r2SCAN predicts that GaHf6Sb in Pm-3, no. 200 has a G-modulus of 50.5 GPa and a Young's modulus of 133 GPa.
r2SCAN gives CoRuGa2 in Fm-3m a G-modulus of 96 GPa and a Young's modulus of 247 GPa.
r2SCAN predicts that Al3Ga6Mg in P2_1/m, no. 11 has a G-modulus of 13.2 GPa, a Young's modulus of 37.0 GPa, a Poisson's coefficient ν of 0.40, a density of 5.06 g/cm³, a bulk modulus of elasticity of 62.3 GPa and a universal anisotropy index A^U of 0.43.
r2SCAN predicts that ScPO4·2H2O in P21/c has a G-modulus of 30.3 GPa, a Young's modulus of 77.5 GPa, a Poisson's coefficient ν of 0.28, a density of 2.35 g/cm³, a bulk modulus of elasticity of 57.5 GPa and a universal anisotropy index A^U of 1.1. In the lab, it shows a density of 2.39 g/cm³ (kolbeckite).
r2SCAN predicts that Al2O4Pb in Ama2, no. 40 has a G-modulus of 41 GPa and a Young's modulus of 105 GPa.
r²SCAN+rVV10 gives L12 Ag3Au in Pm-3m a G-modulus of 33 GPa and a Young's modulus of 91 GPa.
r2SCAN predicts that Mg2GeS4 in I-42m has a G-modulus of 14.9 GPa, a Young's modulus of 39.3 GPa, a Poisson's coefficient ν of 0.32, a density of 2.46 g/cm³, a bulk modulus of elasticity of 36.1 GPa and a universal anisotropy index A^U of 1.8.
r2SCAN gives HfNb2Au6 in R-3m a G-modulus of 60.0 GPa, a Young's modulus of 162 GPa, a Poisson's coefficient ν of 0.35, a density of 16.2 g/cm³, a bulk modulus of elasticity of 177 GPa and a universal anisotropy index A^U of 1.0.